Computed values

r2SCAN run on Y2 Zn6 Zr1 (P6/mmm) finished: energy above hull = 35 meV/atom, cohesive energy = 2.92 eV/atom, states at Fermi level = 0.52 per eV per atom, unenhanced Sommerfeld coefficient = 10.89 mJ/(mol K²), density = 6.48 g/cm³
r2SCAN run on Ca4Zn3Ge (R-3m) finished: energy above hull = 99 meV/atom, cohesive energy = 2.43 eV/atom, states at Fermi level = 0.65 per eV per atom, unenhanced Sommerfeld coefficient = 12.24 mJ/(mol K²), density = 3.70 g/cm³
r2SCAN run on Ca1 La2 Mg1 (Immm) finished: energy above hull = 53 meV/atom, cohesive energy = 2.93 eV/atom, states at Fermi level = 0.88 per eV per atom, unenhanced Sommerfeld coefficient = 8.24 mJ/(mol K²), density = 4.08 g/cm³
r2SCAN run on Hf1 Si2 Ti1 (P21/m) finished: energy above hull = 23 meV/atom, cohesive energy = 5.90 eV/atom, states at Fermi level = 0.23 per eV per atom, unenhanced Sommerfeld coefficient = 2.12 mJ/(mol K²), density = 7.38 g/cm³, formation energy with spin-orbit coupling = -0.807 eV/atom
r2SCAN run on Ca2 Ir3 Ru1 Si4 (P-4m2) finished: energy above hull = 56 meV/atom, cohesive energy = 5.97 eV/atom, states at Fermi level = 0.41 per eV per atom, unenhanced Sommerfeld coefficient = 9.6 mJ/(mol K²), density = 8.62 g/cm³, formation energy with spin-orbit coupling = -0.908 eV/atom
r2SCAN run on Mo5 V4 (C2/m) finished: energy above hull = 0.0 meV/atom, cohesive energy = 5.34 eV/atom, states at Fermi level = 0.57 per eV per atom, unenhanced Sommerfeld coefficient = 12.06 mJ/(mol K²), density = 8.70 g/cm³
r2SCAN run on Co5 Si1 (C2/m) finished: energy above hull = 39 meV/atom, cohesive energy = 4.84 eV/atom, states at Fermi level = 0.65 per eV per atom, unenhanced Sommerfeld coefficient = 9.12 mJ/(mol K²), density = 8.27 g/cm³
r2SCAN run on Hf1 Mg1 Pd2 (Fm-3m) finished: energy above hull = 1 meV/atom, cohesive energy = 4.78 eV/atom, states at Fermi level = 0.53 per eV per atom, unenhanced Sommerfeld coefficient = 5.04 mJ/(mol K²), density = 10.16 g/cm³, formation energy with spin-orbit coupling = -0.711 eV/atom
r2SCAN run on Au1 Bi1 Pd1 (Cmcm) finished: energy above hull = 50 meV/atom, cohesive energy = 3.42 eV/atom, states at Fermi level = 0.30 per eV per atom, unenhanced Sommerfeld coefficient = 2.10 mJ/(mol K²), density = 13.71 g/cm³, formation energy with spin-orbit coupling = -0.100 eV/atom
r2SCAN run on Pt6 Zn5 Zr1 (Cmmm) finished: energy above hull = 18 meV/atom, cohesive energy = 4.66 eV/atom, states at Fermi level = 0.20 per eV per atom, unenhanced Sommerfeld coefficient = 5.8 mJ/(mol K²), density = 14.79 g/cm³, formation energy with spin-orbit coupling = -0.699 eV/atom
r2SCAN run on RhPdPt (Pmmn) finished: energy above hull = 12 meV/atom, cohesive energy = 5.09 eV/atom, states at Fermi level = 1.57 per eV per atom, unenhanced Sommerfeld coefficient = 11.13 mJ/(mol K²), density = 15.32 g/cm³, formation energy with spin-orbit coupling = -0.023 eV/atom
r2SCAN run on Au1 Ca1 Sn1 Sr1 (F-43m) finished: energy above hull = 107 meV/atom, cohesive energy = 3.36 eV/atom, states at Fermi level = 0.55 per eV per atom, unenhanced Sommerfeld coefficient = 5.20 mJ/(mol K²), density = 6.52 g/cm³, formation energy with spin-orbit coupling = -0.708 eV/atom
r2SCAN run on Al3 La2 Rh1 (R-3m) finished: energy above hull = 54 meV/atom, cohesive energy = 4.67 eV/atom, states at Fermi level = 0.49 per eV per atom, unenhanced Sommerfeld coefficient = 6.96 mJ/(mol K²), density = 6.12 g/cm³
r2SCAN run on Ca3 Ga2 Pd5 (P4/mbm) finished: energy above hull = 92 meV/atom, cohesive energy = 3.96 eV/atom, states at Fermi level = 0.31 per eV per atom, unenhanced Sommerfeld coefficient = 7.2 mJ/(mol K²), density = 6.83 g/cm³
r2SCAN run on Pt2 Rh6 Ru3 (P-1) finished: energy above hull = 29 meV/atom, cohesive energy = 5.72 eV/atom, states at Fermi level = 1.05 per eV per atom, unenhanced Sommerfeld coefficient = 27.3 mJ/(mol K²), density = 14.21 g/cm³, formation energy with spin-orbit coupling = -0.004 eV/atom
r2SCAN run on Fe1 Nb1 Ta1 (I4mm) finished: energy above hull = 75 meV/atom, cohesive energy = 6.34 eV/atom, states at Fermi level = 0.44 per eV per atom, unenhanced Sommerfeld coefficient = 3.12 mJ/(mol K²), density = 11.49 g/cm³, formation energy with spin-orbit coupling = 0.008 eV/atom